First-principles data

trigonal InTiAsO$_{6}$ (No. 149) by DFT-r2SCAN → cell volume 97.56 Å³, number of formula units Z 1
beta-ZrNBr by r2SCAN+D3(BJ) → cell volume (hexagonal axes, 18 atoms) 336.5 Å³, volume per atom 18.69 Å³